First-principles data

hexagonal Ag$_{3}$Zn [P6$_{3}$/mmc]
functional: r²SCAN
absorption cross section per particle volume (C$_{abs}$/V) for a small sphere immersed in water, 400 to 700 nm: 23 μm²/μm³
absorption cross section per particle volume (C$_{abs}$/V) for a small sphere immersed in water, 700 to 1350 nm: 0.98 μm²/μm³